According to r2SCAN+rVV10, rhombohedral (S8)3(PBr3) (space group R3m) has a Vzz(P) of -9.22 ×10²¹ V/m², a η of the EFG at P of 0.00, a Vzz(Br) of 58.6 ×10²¹ V/m², a η of the EFG at Br of 0.04, an abs(CQ) for Br of 437 MHz and a highest-frequency Br NQR line of 219 MHz.

At the r2SCAN level, Sc2CuAl3 (space group Pmm2) shows a Vzz(Cu) of 4.39 ×10²¹ V/m², a η of the EFG at Cu of 0.25, an abs(CQ) for Cu of 23.4 MHz and a highest-frequency Cu NQR line of 11.8 MHz.

At the r2SCAN level, monoclinic CmTaO4 (space group P2/c) shows a Vzz(Ta) of -27.8 ×10²¹ V/m², a η of the EFG at Ta of 0.26, an abs(CQ) for Ta of 2134 MHz and a highest-frequency Ta NQR line of 454 MHz.

According to r2SCAN+U, monoclinic Ca2NiRuO6 (space group C2/m) has a Vzz(Ca) of -2.47 ×10²¹ V/m², a η of the EFG at Ca of 0.47, an abs(CQ) for Ca of 2.43 MHz, a highest-frequency Ca NQR line of 0.510 MHz, a Vzz(Ni) of 0.37 ×10²¹ V/m² and a η of the EFG at Ni of 0.72.